Calculated properties

Sn2Zr2HfN2 (space group R-3m); r²SCAN; unit cell volume (hexagonal axes, Z = 3): 349.2 Å³
LiNbO3-type zinc metatitanate (space group R3c); r2SCANh; cell volume V (hexagonal axes, Z = 6): 305.1 Å³
Ag2YLa (space group P4/mmm); PET-OMat-S (machine-learned potential); volume of the conventional unit cell (4 atoms): 104.5 Å³; volume per atom: 26.13 Å³
RuAl (space group P-6m2); GGA-PBE; unit-cell volume (2 atoms): 28.37 Å³
CrCuBr4 (space group P2/m); r2SCAN+rVV10; unit-cell volume (Z = 1): 145.3 Å³; volume per atom: 24.21 Å³
SbAsO4 (space group P-1); r2SCAN+rVV10; unit cell volume: 172.9 Å³; number of atoms in the cell: 12
Ga3NiO3 (space group P321); r²SCAN; cell volume V: 689.2 Å³; number of formula units Z: 9
magnesium thioaluminate (space group R3m); r2SCAN+rVV10; volume of the conventional unit cell (hexagonal axes): 419.4 Å³; number of formula units Z: 3